Er3Ag3Ga8 (space group Immm) was studied in r2SCAN meta-GGA, where its DOS at E$_{F}$ equals 0.19 per eV per atom.
C$_{14}$H$_{10}$O$_{5}$ (space group P$\bar{1}$, #2) was studied in r2SCAN+rVV10, where its hole effective mass along a direction 28° from [01$\bar{1}$] equals 2.6 m_e, its hole effective mass along a direction 26° from [111] equals 11 m_e and its hole effective mass m$_{h}$* at 27° from the (100) normal equals 37 m_e.
Within r2SCAN meta-GGA, Ga substituting for Hg (site 1 of 2) in Hg2GeSiAs4 (space group I-4) (1 in 8) (remark: doubtful) is found to have a substitution energy of -0.28 eV.
Within r2SCAN+rVV10, Cr$_{2}$HgO$_{7}$ (space group P3$_{2}$, #145) is found to have an elastic stiffness constant C$_{15}$ of 0.0 GPa.
Within r2SCAN+rVV10, Fe$_{2}$Te (space group P$\bar{3}$m1, #164) is found to have an exfoliation energy (E$_{exf}$) of 25.4 meV/Å², an E$_{exfoliation}$ of 64 meV per atom, a N(E$_{F}$) of the monolayer of 0.43 per eV per atom, a monolayer WF of 4.12 eV and a net magnetic moment of the monolayer of 5.81 μB per formula unit.
Cd$_{2}$SeTe$_{2}$Zn (space group C222, #21) was studied in r2SCAN meta-GGA, where its mean atomic volume equals 27.6 Å^3/atom.
Within r2SCAN meta-GGA, Al$_{2}$LiN$_{4}$P (space group I$\bar{4}$2m, #121) is found to have a Pugh's ratio B/G of 1.64, a longitudinal acoustic velocity of 10.5 km/s, a transverse sound velocity of 6.07 km/s, an average sound speed v$_{avg}$ of 6.73 km/s, a Debye characteristic temperature of 936 K and a minimum lattice thermal conductivity of 2.7 W/(m K).
Within r2SCAN meta-GGA, ordered Hf$_{2}$NiSb$_{0.5}$P$_{0.5}$ (space group Pm, #6) is found to have an optical absorption per unit volume of a small spherical particle in water between 400 and 700 nm of 14 μm²/μm³ and an optical absorption per unit volume of a small spherical particle in water between 700 and 1350 nm of 6.8 μm²/μm³.
Within r2SCAN meta-GGA, CrInS$_{4}$Zn (121) (space group Imma, #74) (terminated by half a plane of S, with half a plane of Cr, half a plane of S and S beneath) is found to have a magnetic moment within the atomic spheres of the uppermost Cr atoms of 2.67 μ_B.
Al$_{5}$CuSe$_{8}$ (space group C2, #5) was studied in r2SCAN shifted to the HSE06 gap, where its n at 589 nm along the indicatrix axis 16° from the crystallographic c axis equals 2.52, its index of refraction for b-polarized light (589 nm) equals 2.53 and its refractive index at 589 nm for light polarized at 16° to a equals 2.54.
Within r2SCAN+rVV10, P6/mmm YCo5(0001) on R-3 MgTiO3(0001) (remark: this method failed a lab check: work of separation) is found to have a work of separation (WoS) of 1.79 J/m2.
B$_{3}$InSb$_{4}$ (space group Cm, #8) was studied in DFT (PBEsol), where its mean atomic volume equals 21.3 Å^3/atom.
Ti2GaN (space group P63/mmc) (-0.8% uniaxial strain along [1-100]) was studied in HISS+SOC, where its density of states within about 0.2 eV of the Fermi energy equals 0.307 states/eV per atom.
Sc4Al3Sn (space group Pmm2) was studied in r2SCAN meta-GGA, where its optical absorption per unit volume of a small spherical particle in water between 400 and 700 nm equals 21 μm²/μm³ and its optical absorption per unit volume of a small spherical particle in water between 700 and 1350 nm equals 7.6 μm²/μm³.
Within DFT-LDA, TaNiSi (space group F-43m) is found to have a formation energy from the elements of -0.41 eV per atom.
Within r2SCAN meta-GGA, As$_{3}$H$_{4}$MnNS$_{6}$ (space group R3, #146) is found to have an elastic stiffness constant C$_{15}$ of -2.3 GPa.
Within r2SCAN meta-GGA, Ir$_{8}$Rh (space group I4/mmm, #139) is found to have a mean atomic volume of 14.1 Å^3/atom.
Within r2SCAN meta-GGA, WC-type SeZr (0001) (terminated by half a plane of Se, with Zr beneath) is found to have a work function Φ of 4.85 eV.
CaCuScTe$_{3}$ (space group P2$_{1}$/m, #11) was studied in r2SCAN+SOC (remark: The undoped crystal's own electrons and holes change the coefficient by 10 μV/K or more up to 10¹⁹ per cm³ at 600 K and up to 10²⁰ at 900 K, and the second set's often at heavier doping and lower temperature too. Those values, of which some even have their sign reversed, hang on the gap, and on giving electrons and holes the same relaxation time. r2SCAN usually makes a gap too narrow. HSE06 gives these bands a gap of 0.70 eV), where its thermoelectric power of the undoped crystal along its least conducting principal axis at 300 K equals 350 uV/K, its thermoelectric power of the undoped crystal along its least conducting principal axis at 600 K equals 271 uV/K and its thermoelectric power of the undoped crystal along its least conducting principal axis at 900 K equals 251 uV/K.
Within a dielectric-dependent hybrid+SOC, the LaGaO$_{3}$/Sr$_{0.5}$Pb$_{0.5}$TiO$_{3}$ interface, (001) orientation, at the in-plane lattice constant of KTaO$_{3}$ (remark: this method failed a lab check: barrier for electrons) is found to have a conduction band discontinuity ΔE$_{c}$ (positive if higher in Sr$_{0.5}$Pb$_{0.5}$TiO$_{3}$) of -1.823 eV.
Within r2SCAN meta-GGA, B on C's site next to Mg on Si's site in 4H-SiC (space group P63mc) (remark: B_C–Mg_Si(+3) can rearrange into a lower defect; B_C–Mg_Si can rearrange into a lower defect) is found to have a (3+/1−) charge transition level above the VBM of 0.26 eV.
ordered ZnIn$_{0.5}$Ga$_{1.5}$ (space group C2/m, #12) was studied in r2SCAN meta-GGA, where its mean atomic volume equals 19.6 Å^3/atom.
Within r2SCAN meta-GGA, a Pb dopant on an Al site (site 4 of 4) in Al$_{8}$Mo$_{3}$ (space group C2/m, #12) (sublattice concentration 1/24) is found to have a density of states within about 0.4 eV of the Fermi energy of 0.170 states/eV per atom.
Within mBJ, Ta3NbN4O4 (space group Cm) (remark: doubtful) is found to have a m$_{h}$* (harmonic average over directions) of 1.500 m_e.